With HSE06 + spin-orbit coupling, we obtain for electron transport in YInS2 (R3m, No. 160) a Seebeck coefficient at 600 K and a carrier concentration of 1e+18 cm⁻³ of -711 μV K⁻¹, a Seebeck coefficient at 600 K and a carrier concentration of 1e+19 cm⁻³ of -513 μV K⁻¹, a Seebeck coefficient at 600 K and a carrier concentration of 1e+20 cm⁻³ of -321 μV K⁻¹ and a Seebeck coefficient at 600 K and a carrier concentration of 1e+21 cm⁻³ of -154 μV K⁻¹.
Calculations on hole carriers in CaCdPb (P-62m, No. 189) with HSE06 + spin-orbit coupling yield a Seebeck coefficient at 600 K and a carrier concentration of 1e+18 cm⁻³ of -49 μV K⁻¹, a Seebeck coefficient at 600 K and a carrier concentration of 1e+19 cm⁻³ of -49 μV K⁻¹, a Seebeck coefficient at 600 K and a carrier concentration of 1e+20 cm⁻³ of -51 μV K⁻¹ and a Seebeck coefficient at 600 K and a carrier concentration of 1e+21 cm⁻³ of -1 μV K⁻¹.
Calculations on hole carriers in γ0-Li2MgSiO4 with HSE06 + spin-orbit coupling (remark: The holes are so heavy that they may hop rather than move in bands, which the calculation assumes) yield a Seebeck coefficient at 600 K and a carrier concentration of 1e+18 cm⁻³ of 811 μV K⁻¹, a Seebeck coefficient at 600 K and a carrier concentration of 1e+19 cm⁻³ of 613 μV K⁻¹, a Seebeck coefficient at 600 K and a carrier concentration of 1e+20 cm⁻³ of 415 μV K⁻¹ and a Seebeck coefficient at 600 K and a carrier concentration of 1e+21 cm⁻³ of 216 μV K⁻¹.
Calculations on holes in cubic SrTiO3 (Pm-3m) with HSE06 + spin-orbit coupling yield a Seebeck coefficient at 600 K and a carrier concentration of 1e+18 cm⁻³ of 797 μV K⁻¹, a Seebeck coefficient at 600 K and a carrier concentration of 1e+19 cm⁻³ of 599 μV K⁻¹, a Seebeck coefficient at 600 K and a carrier concentration of 1e+20 cm⁻³ of 401 μV K⁻¹ and a Seebeck coefficient at 600 K and a carrier concentration of 1e+21 cm⁻³ of 209 μV K⁻¹.
With r2SCAN + spin-orbit coupling, we obtain for hole carriers in KF (Fm-3m, No. 225) (remark: The holes are so heavy that they may hop rather than move in bands, which the calculation assumes) a Seebeck coefficient at 600 K and a carrier concentration of 1e+18 cm⁻³ of 972 μV K⁻¹, a Seebeck coefficient at 600 K and a carrier concentration of 1e+19 cm⁻³ of 774 μV K⁻¹, a Seebeck coefficient at 600 K and a carrier concentration of 1e+20 cm⁻³ of 576 μV K⁻¹ and a Seebeck coefficient at 600 K and a carrier concentration of 1e+21 cm⁻³ of 378 μV K⁻¹.
With HSE06 + spin-orbit coupling, we obtain for hole carriers in ordered Mg0.5Cd0.5Te (I-42d, No. 122) a Seebeck coefficient at 600 K and a carrier concentration of 1e+18 cm⁻³ of 601 μV K⁻¹, a Seebeck coefficient at 600 K and a carrier concentration of 1e+19 cm⁻³ of 403 μV K⁻¹, a Seebeck coefficient at 600 K and a carrier concentration of 1e+20 cm⁻³ of 214 μV K⁻¹ and a Seebeck coefficient at 600 K and a carrier concentration of 1e+21 cm⁻³ of 78 μV K⁻¹.
With r2SCAN + spin-orbit coupling, we obtain for electron transport in ScSi4B18C (C2/m, No. 12) (remark: The undoped crystal's own electrons and holes change the coefficient by 10 μV/K or more up to 10¹⁸ per cm³ at 900 K, and the second set's often at heavier doping and lower temperature too. Those values hang on the gap, and on giving electrons and holes the same relaxation time. r2SCAN usually makes a gap too narrow) a Seebeck coefficient at 600 K and a carrier concentration of 1e+18 cm⁻³ of -601 μV K⁻¹, a Seebeck coefficient at 600 K and a carrier concentration of 1e+19 cm⁻³ of -405 μV K⁻¹, a Seebeck coefficient at 600 K and a carrier concentration of 1e+20 cm⁻³ of -228 μV K⁻¹ and a Seebeck coefficient at 600 K and a carrier concentration of 1e+21 cm⁻³ of -109 μV K⁻¹.
With HSE06 + spin-orbit coupling, we obtain for hole carriers in LaCuOSe (P4/nmm, No. 129) a Seebeck coefficient at 600 K and a carrier concentration of 1e+18 cm⁻³ of 609 μV K⁻¹, a Seebeck coefficient at 600 K and a carrier concentration of 1e+19 cm⁻³ of 413 μV K⁻¹, a Seebeck coefficient at 600 K and a carrier concentration of 1e+20 cm⁻³ of 230 μV K⁻¹ and a Seebeck coefficient at 600 K and a carrier concentration of 1e+21 cm⁻³ of 91 μV K⁻¹.